DFT-r2SCAN gives orthorhombic Cr2Ni6Ir [Fmmm] a n(Cr 3d) per atom summed over filled states of 5.1, a centre of gravity of the occupied Cr 3d states with respect to the Fermi energy of -2.55 eV, a n(Ni 3d) per atom summed over filled states of 8.8, a centre of gravity of the occupied Ni 3d states with respect to the Fermi energy of -2.09 eV, a n(Ir 5d) per atom summed over filled states of 8.0 and a centre of gravity of the occupied Ir 5d states with respect to the Fermi energy of -4.03 eV.
r2SCAN+rVV10 predicts that orthorhombic CsYbInSe3 [Cmcm] has an EFG V_zz (Cs) of 3.74 ×10²¹ V/m², a η_Q(Cs) of 0.22, a size of the Cs NMR quadrupolar coupling C_Q of 0.310 MHz, a highest NQR transition frequency for Cs of 0.066 MHz, an EFG V_zz (In) of -10.3 ×10²¹ V/m² and a η_Q(In) of 0.44.
DFT-r2SCAN predicts that monoclinic Hf2Pd3Zn2 [C2/m] has an EFG V_zz (Hf) of 18.6 ×10²¹ V/m², a η_Q(Hf) of 0.11, a size of the Hf NMR quadrupolar coupling C_Q of 1516 MHz, a highest NQR transition frequency for Hf of 325 MHz, an EFG V_zz (Zn) of -3.98 ×10²¹ V/m² and a η_Q(Zn) of 0.42.
DFT-r2SCAN gives monoclinic Ba2AgMoO6 [C2/m] a shortest Mo–O bond length of 1.91 Å, a shortest Ag–O bond length of 2.11 Å and a shortest Ba–O bond length of 2.75 Å.
r2SCAN+rVV10 gives orthorhombic HoTeI [Pmmn] a shortest Ho–I bond length of 3.01 Å and a shortest Ho–Te bond length of 3.03 Å.
DFT-r2SCAN gives InGaMoO6 [P42nm] an energy offset between the first and second valence bands of 0.25 eV.
r2SCAN+U gives tetragonal BaLaMn2O5 [P4/mmm] an imaginary part of the dielectric constant due to interband transitions at 3 eV of 1.0 and an imaginary part of the dielectric constant due to interband transitions at 5 eV of 1.2.
r2SCAN+rVV10 and r2SCAN predicts that monoclinic CHF2KO4S2 [P21/c] has a strongest infrared line wavenumber of 1363 1/cm, an infrared intensity I_IR of the strongest IR-active phonon of 837 km/mol, a summed IR intensity ΣI_IR of 4397 km/mol and a highest longitudinal-optic (LO) polar mode frequency of 3189 1/cm.
DFT-PBEsol predicts that tetragonal Hf2Ni2AlAs [I-42d] (+2% uniaxial deformation along [001]) has a calculated min. direct gap of 0.464 eV.
r2SCAN+rVV10 shifted to the HSE06 gap predicts that CuTaPS5 [P-1] has a calculated excess of the optical onset over the energy gap of 0.42 eV, a direct absorption onset at α = 10 μm⁻¹ of 2.73 eV, a linear absorption coefficient (direct transitions, 589 nm) of 1.4 per μm and an ideal solar cell efficiency for a 0.5 μm thick absorber with direct absorption only of 19.2 %.
a learned potential gives a-Ga0.15Ge0.34Si0.11S0.4 a ρ of 3.551 g/cc, a total atomic number density of 41.88 atoms/nm³ and an average coordination number Z of 3.294.
r2SCAN+rVV10 predicts that monoclinic C16H12Cu2HgI4N2S [C2/c] has a shortest H–C bond length of 1.08 Å, a shortest N–C bond length of 1.16 Å, a smallest carbon–carbon separation d_min of 1.38 Å, a shortest C–S bond length of 1.84 Å, a shortest N–Cu bond length of 1.89 Å and a shortest Cu–I bond length of 2.63 Å.
DFT-r2SCAN gives tetragonal LaFeRuP2 [I-4m2] a net magnetization of 0.00 μB/atom.
DFT-r2SCAN predicts that CuVS3 [Pnma] has an electron DOS effective mass of 4.7 m0, a N_c at 300 K of 2.6e+20 cm⁻³, a spacing of the two lowest CBs of 0.00 eV, a hole eff. mass of 1.2 m0, a valence band DOS mass of 2.7 m0 and a 300 K effective density of valence-band states N_V of 1.1e+20 cm⁻³.
AM05 predicts that NbRuAl [Cmcm] (on the lattice of ZrRuAl) has a DOS near E_F (about ±0.2 eV) of 0.584 states/eV per atom.
mBEEF predicts that tetragonal YMnFeSi2 (100) [I-4m2] (film thickness 5.8 Å) (remark: doubtful) has a work function Φ of 4.11 eV.
DFT-PBEsol predicts that tetragonal RhCoP [P4/nmm] has a volume of 11.6 Å3/atom.
DFT-r2SCAN gives orthorhombic TiVB2 [Amm2] a wavelength of the dip in R(λ) of 530 nm and a reflectance R(λ_dip) of 46 %.
HSE06 with spin–orbit coupling predicts that free holes in monoclinic IrSiTe [P21/c] has a peak thermoelectric power factor per relaxation time at 300 K for a thermopower magnitude of 100 μV/K or more of 25 ×10¹⁰ W/(m K² s).
r2SCAN+rVV10 predicts that a SiB3(010) (Imma)/BiOI(001) (P4/nmm) stack has an ideal work of separation of 0.269 J/m^2, a shortest film–substrate distance of 2.91 Å and a dipole potential step across the interface of 0.825 eV.
HSE06 with spin–orbit coupling predicts that the AlAs1−xSbx (x = 0.9375)/InAs1−xSbx (x = 0.3125) interface, pseudomorphic on InAs(001) has a conduction-band edge of InAs0.6875Sb0.3125 above that of AlAs0.0625Sb0.9375 of -1.275 eV and a calculated E_g(AlAs0.0625Sb0.9375) of 1.465 eV.
r2SCAN+rVV10 gives monoclinic Ca2Co [C2/m] a modulus of rigidity (G) of 12.2 GPa, an elastic modulus (E) of 30.4 GPa, a Poisson's ratio of 0.25, a mass density of 2.58 g/cc, a bulk modulus −V(∂P/∂V) of 18.9 GPa and a universal elastic anisotropy index of 1.9.
r2SCAN+rVV10 predicts that trigonal CaAg2Te2 [P-3m1] has an energy offset between the first and second valence bands of 0.00 eV.
r2SCAN+rVV10 gives the (010) surface of NaAlI4 [Pnma] (ending in half a plane of I over NaAlI2) a displacement of surface iodine atoms away from the middle of the slab of -0.20 Å.
r2SCAN+rVV10 gives BaCaNiGa [R3m] an exfoliation energy of 39.9 meV/Å^2, an E_exf per atom of 154 meV per atom, an exfoliation energy for a more favorable stacking order of 40.4 meV/Å^2, a monolayer density of states at the Fermi level of 0.94 per eV per atom and a vacuum level shift ΔE_vac across the layer of 0.16 eV.
r2SCAN with HSE06 band edges gives a tantalum vacancy (VTa) in natrotantite (Na2Ta4O11) (6b (0 0 0), allowed μ_i giving the lowest defect E_form) a defect formation energy ΔH_D,q (q = -5, E_F = E_V) of 17.74 eV.
DFT-HSE06 gives tetragonal RuSn2 (100) [I4/mcm] (film thickness 12.7 Å) (remark: doubtful: it includes the strain energy of another functional's geometry) an E_surf of 1.26 J/m^2.
r2SCAN with spin–orbit coupling gives rhombohedral FeGa(BO3)2 [R-3] a magnetic anisotropy constant K of 0.083 MJ/m³ and an E_MAE of 0.046 meV per magnetic atom.
DFT-r2SCAN gives the (100) surface of Zn3TeS2 [Imm2] a molecular H2 adsorption energy (DFT, r2SCAN) of -0.06 eV.
DFT-r2SCAN predicts that Co3Ga [P63/mmc] has a formation enthalpy of -0.01 eV/atom.
r2SCAN+rVV10 predicts that monoclinic Ba2PtGaN [P21/m] has a n(Ba 5p) per atom summed over filled states of 5.9, a centre of gravity of the occupied Ba 5p states with respect to the Fermi energy of -13.84 eV, a n(Pt 5d) per atom summed over filled states of 9.3, a centre of gravity of the occupied Pt 5d states with respect to the Fermi energy of -3.17 eV, a n(Ga 4s) per atom summed over filled states of 1.3 and a centre of gravity of the occupied Ga 4s states with respect to the Fermi energy of -6.53 eV.
r2SCAN+rVV10 gives orthorhombic TaNi2TeSe [Pnma] an imaginary part of the dielectric constant due to interband transitions at 0.5 eV of 5.0, an imaginary part of the dielectric constant due to interband transitions at 0.75 eV of 7.7, an imaginary part of the dielectric constant due to interband transitions at 1 eV of 13, an imaginary part of the dielectric constant due to interband transitions at 1.25 eV of 15, an imaginary part of the dielectric constant due to interband transitions at 1.5 eV of 20 and an imaginary part of the dielectric constant due to interband transitions at 2 eV of 17.